| Formula | Space group | Theory | Remark | Result |
|---|---|---|---|---|
| cubic N1 Nb3 Ti3 | Fd-3m | r²SCAN | - | net magnetic moment 0.00 μB per formula unit |
| Hg3GeO4 | P1 | r2SCANh | - | magnetic moment 0.00 μB per formula unit |
| BaNb2O6 | Pbcn | r²SCAN | - | total spin moment per formula unit 0.00 μB |
| orthorhombic Br3 Hg2 I1 | Pmc2_1 | r2SCAN+rVV10 | - | net magnetic moment 0.00 μB per formula unit |
| trigonal Au3 Na1 Se2 | P-3m1 | HSE06 | - | magnetic moment 0.00 μB/formula unit |
| monoclinic Ba2 Ga1 In3 | Cm | r²SCAN | - | magnetic moment per formula unit 0.00 μB |
| tetragonal Co2 Fe1 N1 Pd1 | P4/mmm | PBEsol | - | net magnetic moment 5.94 μB/formula unit |
| tetragonal K1 Mn1 O2 | I-42d | r2SCAN+rVV10 | - | magnetic moment 0.00 μB/formula unit |
| monoclinic Mn1 Pd1 Pt1 | Pm | r²SCAN | - | total magnetic moment per formula unit 0.00 μB |
| Cs2MgSi4Te8 | I-42m | r²SCAN | - | net magnetic moment 0.00 μB/formula unit |
| monoclinic F20 Ge1 Mg1 Zn8 | Cm | HSE06 | - | magnetic moment 0.00 μB/formula unit |
| cubic Co7 Fe9 | Pm-3m | r²SCAN | - | total magnetic moment per formula unit 38.53 μB |
| orthorhombic B4 Mo1 Nb2 Ti3 | Amm2 | r²SCAN | - | net magnetic moment 0.00 μB per formula unit |
| orthorhombic Cs1 Li1 O1 | Cmce | HSE06 | - | magnetic moment per formula unit 0.00 μB |
| trigonal O5 Pr4 Te1 | P-3m1 | r²SCAN | 4f moments left out | net moment per formula unit 0.00 μB |
| cubic Bi1 F6 Na1 | Fm-3m | r²SCAN | - | net magnetic moment per f.u. 0.00 Bohr magnetons |
| orthorhombic Cs1 F6 In1 Mn1 | Imma | r2SCAN+U | - | total spin moment 0.00 μB per formula unit |
| monoclinic Ag8 Cl1 In8 Te15 | C2 | HSEsol | - | magnetic moment 0.00 μB per formula unit |
| AuBe5-type UPt5 | - | r²SCAN | - | total magnetic moment per formula unit 1.21 μB |
| orthorhombic Br3 Hg1 Rb1 | Pnma | r2SCAN+rVV10 | - | magnetic moment 0.00 μB/formula unit |
| trigonal Se5 Sn3 Te3 V1 | P3m1 | HSE06 | another spin order may be lower | magnetic moment 1.62 μB per formula unit |
| Ba2Ni3N2 | Cmce | r²SCAN | the magnetic order is undecided | magnetic moment per formula unit 1.21 μB |
| Li2CaNb4O8 | P2/m | r²SCAN | - | magnetic moment per formula unit 0.00 μB |
| IrTaTe4 | C2/m | HSE06+D3 | - | total spin moment per formula unit 0.00 μB |